Compound, Space group, System, Method, Result
(10-10) hexagonal Li2O surface, P-62m, -, DFT-r2SCAN, γ_surf 0.69 J/m2
KAuC2N2, R-3m, -, DFT-PBEsol, electron effective mass 0.66 mₑ
BaCaZnP2, Cmc21, "Li on Ca's site, in the growth that favours it most", r2SCAN+rVV10 with HSE06 band edges, "E_f(q = +1, E_F = E_VBM) 1.90 eV; E_f(q = 0, E_F = E_VBM) 1.11 eV; E_f(q = -1, E_F = E_VBM) 1.14 eV"
monoclinic Cs5RbCl6, C2/m, -, r2SCAN+rVV10, electron effective mass 0.42 mₑ